First-principles data

Formula; Symmetry; Functional; Remark; Total magnetic moment [μB per formula unit]
VGeO4; No. 109; DFT (PBEsol); other calculations of this phase find no net moment; 1.00
Ag2In2TeS3; No. 5; HSE06+D3; -; 0.00
NdBCSe; No. 64; r2SCAN+rVV10; 4f moments left out; 0.00
VRuAgZn; No. 216; HSE06 hybrid DFT; another spin order may be lower; 1.97
K2NbBr2Cl4; No. 12; r2SCAN+rVV10; -; 1.00
Mn3Fe3GaGe; P4mm; r2SCAN meta-GGA; another spin order may be lower; 16.25
GaRh3Te6; No. 162; r2SCAN meta-GGA; -; 0.00
SbBrCl4; P1; r2SCAN+D4; -; 0.00
Ta2Ni2Os; No. 139; DFT (PBE); -; 0.00
elpasolite Cs2NaSbCl6; -; HSEsol; -; 0.00
EuBiW2O9; No. 62; revPBE+D3; -; 6.01
Na2LaIO6; R-3; r2SCAN+rVV10; -; 0.00
Hg2TiO4; No. 70; r2SCAN+U; -; 0.00
Cs2KCrBr6; Fm-3m; r2SCAN meta-GGA; other calculations of this phase find no net moment; 3.0
Fe3Ni; No. 129; r2SCAN meta-GGA; the magnetic order is undecided; 8.85
Ti6C; No. 164; r2SCAN meta-GGA; -; 0.00
PbLaLuS4; Pnma; DFT (PBEsol); -; 0.00
CaFe11O16; Cm; r2SCAN+U; -; 0.00
BaCrPa2N5; No. 71; r2SCAN meta-GGA; -; 0.00
Sr2FeO2F2; No. 139; BLYP; another spin order may be lower; 3.21
PtAsP; No. 198; r2SCAN meta-GGA; -; 0.00
Ti3NiBe3Al2; P-62m; r2SCAN meta-GGA; -; 0.00
Ti2MnPt2CuIn2; P-4m2; HSEsol; "doubtful: the cell isn't fully relaxed; another spin order may be lower"; 4.51
FeNi12Rh5; Cmmm; r2SCAN meta-GGA; -; 16.79
CrRu5Al4; No. 123; r2SCAN+rVV10; other calculations of this phase find no net moment; 1.09
SmPd2Al3; No. 191; r2SCAN meta-GGA; 4f moments left out; 0.00
pyrochlore Gd2Ru2O7; -; r2SCAN meta-GGA; -; 0.00
Ce2Mn2Cu9Zn6; No. 166; DFT (PBE); -; 0.00
LiP2VSe6; C2; rSCAN; -; 2.0
K2NaH2IO6·4H2O; No. 2; r2SCAN meta-GGA; -; 0.00
ZnSi2O2N2; No. 166; r2SCAN+rVV10; -; 0.00
Sr8AgZn2; No. 8; r2SCAN meta-GGA; -; 0.29